First-principles data

With r2SCAN meta-GGA, we obtain for Ba₄LaSn₃O₁₂ (Im3̄m) an ε_2 at 3 eV excluding the intraband (Drude) term of 0.04 and an ε_2 at 5 eV excluding the intraband (Drude) term of 1.0. With HSE06 hybrid DFT, we obtain for BaZnAg₃ (I4mm) a min. optical phonon freq. at Γ (imag. as negative) of 25.57 cm⁻¹.